| compound | symmetry | method | remark | result |
|---|---|---|---|---|
| monoclinic FeLi4Ni4O9 | C2/m | r2SCAN+U | - | unit cell volume (Z = 2) 306.0 Å³; volume per atom 8.500 Å³ |
| tetragonal LaO4Ta | P-4m2 | SevenNet-l3i5 (machine-learned potential) | - | unit cell volume 76.65 Å³; number of formula units Z 1 |
| RbYbInSe3 | Cmcm | r2SCAN+rVV10 | - | unit cell volume (24 atoms) 732.0 Å³ |
| trigonal AgCo4Ni3 | P3m1 | PBEsol | - | unit cell volume 89.95 Å³; number of formula units Z 1 |
| Ga2PSb | Cm | r2SCAN+D3(BJ) | - | unit cell volume (16 atoms) 381.4 Å³ |
| Al2SbAs | P-4m2 | PBE | - | unit cell volume 106.9 Å³; number of formula units Z 1 |
| rhombohedral BiI2Pm2 | R-3m | rev-vdW-DF2 | - | unit cell volume (hexagonal axes, 15 atoms) 552.3 Å³ |
| orthorhombic BeCrLi2O4 | C2221 | PBE+U | - | unit cell volume 322.9 Å³; number of atoms in the cell 32 |
| monoclinic BiMnO3 | P21/c | r2SCAN+U | - | unit cell volume 493.6 Å³; number of formula units Z 8; volume per atom 12.34 Å³ |
| cubic Cu4HfPd | F-43m | PBEsol | - | unit cell volume 314.4 Å³; number of atoms in the cell 24 |
| cubic Co2Pu | Fd-3m | PBEsol | doubtful | unit cell volume (Z = 8) 331.3 Å³ |
| trigonal Cs2F6GaNa | P-3m1 | r2SCAN | - | unit cell volume (10 atoms) 190.7 Å³ |
| Y4Ga2Sn3Ge | Cm | r2SCAN | - | unit cell volume (20 atoms) 491.2 Å³ |
| trigonal BiS | P-3m1 | rev-vdW-DF2 | - | unit cell volume 329.2 Å³; number of formula units Z 6; volume per atom 27.44 Å³ |
| tetragonal Pb4SeTe3 | P4/mmm | r2SCAN | - | unit cell volume (8 atoms) 268.9 Å³ |
| orthorhombic Fe4ScSi2 | Pnnm | r2SCAN | - | unit cell volume (14 atoms) 184.2 Å³; volume per atom 13.16 Å³ |